Rb3FeV2O8 (#164) / PBE+U / cell volume V 233.2 Å³ / number of formula units Z 1
CaHfO2F2 (#160) / DFT (PBE) / cell volume V (hexagonal axes, Z = 3) 226.0 Å³
ZrNi6Si4 (#187) / AM05 / cell volume V (11 atoms) 131.0 Å³
Ag4PdCu3 (#12) / SevenNet-0 (machine-learned potential) / cell volume V 248.7 Å³ / number of formula units Z 2